Q: What does r2SCAN give for C9H6BrNO2 (space group P21/c)?
A: The bandgap (r2SCAN, SOC not included) is 3.17 eV.